First-principles data

HSE06 run on ordered In0.25Ga0.75N [#8], N self-interstitial (N(i)) finished: (+3/+2) CTL above the VBM = 0.01 eV, (+3/+2) CTL below the CBM = 2.18 eV, (+2/+1) CTL above the VBM = 0.32 eV, (+2/+1) CTL below the CBM = 1.86 eV, (+1/0) CTL above the VBM = 1.74 eV, (+1/0) CTL below the CBM = 0.44 eV
r2SCAN+rVV10 run on Cs2Hg2GeBr4 [#139] finished: shortest Hg–Ge distance = 2.76 Å, shortest Ge–Br distance = 2.77 Å, shortest Cs–Br distance = 3.64 Å